First-principles data

Q: What does PBEsol give for Cu2 Sc1 Te4 Y1 (P2/m)?
A: The volume of the unit cell is 208.1 Å³, the number of atoms in the cell is 8 and the volume per atom is 26.01 Å³.

Task: estimate the PBEsol result for VWO5 (Pmc21).
Answer: volume of the unit cell 218.0 Å³ and number of atoms in the cell 14

Q: What does r2SCAN give for As1 B7 O12 (P-1)?
A: The volume of the unit cell (40 atoms) is 492.0 Å³ and the volume per atom is 12.30 Å³.

Task: estimate the rev-vdW-DF2 result for ZnCl2 (P42/nmc).
Answer: volume of the unit cell 144.8 Å³, number of formula units Z 2 and volume per atom 24.14 Å³

Task: estimate the r2SCAN result for Ag4 Al1 Cu4 Ga3 Ti4 (P-43m).
Answer: volume of the unit cell 239.2 Å³, number of formula units Z 1 and volume per atom 14.95 Å³

Task: estimate the PBEsol result for Al4 Ni1 Ru1 (R-3m).
Answer: volume of the unit cell (hexagonal axes, 18 atoms) 282.5 Å³

Q: What does PET-MAD-S 1.6+D3(BJ) (machine-learned potential) give for Al2 As3 In1 (I-4m2)?
A: The volume of the unit cell is 291.2 Å³ and the number of atoms in the cell is 12.

Task: estimate the r2SCAN result for Ir1 Ni1 Si2 (Pmn21).
Answer: volume of the unit cell (8 atoms) 106.2 Å³ and volume per atom 13.28 Å³

Task: estimate the LDA result for InB5N4P2 (P3m1).
Answer: volume of the unit cell 133.6 Å³ and number of formula units Z 1

Task: estimate the PBEsol result for Ge1 Pt1 Ti1 (P42/mmc).
Answer: volume of the unit cell (Z = 2) 106.1 Å³

Task: estimate the B3LYP result for Cu7 N16 P8 Sr1 (I-4).
Answer: volume of the unit cell 672.6 Å³ and number of atoms in the cell 64

Task: estimate the PBEsol result for InAlO3 (R3c).
Answer: volume of the unit cell (hexagonal axes) 307.6 Å³, number of formula units Z 6 and volume per atom 10.25 Å³

Task: estimate the EAM (force field) result for Mo5 Ta1 W3 (Imm2).
Answer: volume of the unit cell 288.0 Å³ and number of formula units Z 2

Q: What does r2SCAN+rVV10 give for Ni6 W7 (R-3m)?
A: The volume of the unit cell (hexagonal axes) is 509.7 Å³, the number of formula units Z is 3 and the volume per atom is 13.07 Å³.

Q: What does r2SCAN give for Si3C (P3m1)?
A: The volume of the unit cell is 177.3 Å³ and the number of atoms in the cell is 12.

Q: What does r2SCAN give for BaYAgS3 (Cmcm)?
A: The volume of the unit cell is 586.8 Å³ and the number of formula units Z is 4.

Q: What does r2SCAN+rVV10 give for As3 F1 Hg2 (C2/c)?
A: The volume of the unit cell (24 atoms) is 556.8 Å³.

Q: What does r2SCAN+rVV10 give for CsHg3Bi (Cmcm)?
A: The volume of the unit cell is 655.2 Å³, the number of formula units Z is 4 and the volume per atom is 32.76 Å³.

Q: What does optB88-vdW give for L12 TiRh3?
A: The volume of the unit cell is 56.88 Å³ and the number of atoms in the cell is 4.

Task: estimate the r2SCAN+rVV10 result for Ca2Zn5Ge (Cmcm).
Answer: volume of the unit cell 606.1 Å³, number of atoms in the cell 32 and volume per atom 18.94 Å³

Task: estimate the PBEsol result for Au1 Ti1 Zr2 (P42/mmc).
Answer: volume of the unit cell 151.2 Å³ and number of formula units Z 2

Task: estimate the vdW-DF3-opt2 result for Sr2SBr2 (R-3m).
Answer: volume of the unit cell (hexagonal axes, Z = 3) 482.4 Å³

Task: estimate the LDA result for K2 Rb2 Se1 Te1 (R3m).
Answer: volume of the unit cell (hexagonal axes) 734.2 Å³ and number of formula units Z 3

Q: What does HSE06 give for Li3 Sb1 Se4 (P-43m)?
A: The volume of the unit cell is 259.7 Å³, the number of atoms in the cell is 8 and the volume per atom is 32.46 Å³.

Task: estimate the r2SCAN result for In2 N4 W1 (P31).
Answer: volume of the unit cell 685.0 Å³ and number of formula units Z 6

Task: estimate the PBEsol result for Cs2KIrH6 (Fm-3m).
Answer: volume of the unit cell (Z = 4) 668.6 Å³

Task: estimate the r2SCAN result for Ir1 Lu2 Pt1 (Fm-3m).
Answer: volume of the unit cell 306.2 Å³ and number of atoms in the cell 16

Q: What does PET-OMat-S (machine-learned potential) give for Al2 As1 P1 (Cm)?
A: The volume of the unit cell is 531.7 Å³ and the number of atoms in the cell is 24.

Task: estimate the r2SCAN result for TaZr2C (Cmmm).
Answer: volume of the unit cell (Z = 2) 141.5 Å³

Q: What does PBEsol give for As1 Cu1 F4 (Cmmm)?
A: The volume of the unit cell (Z = 2) is 159.3 Å³.

Q: What does PBEsol give for Ge4 S3 Se1 (Cmmm)?
A: The volume of the unit cell (16 atoms) is 314.3 Å³.

Task: estimate the LDA result for CoNi3In4 (Im-3m) (remark: doubtful).
Answer: volume of the unit cell (16 atoms) 229.8 Å³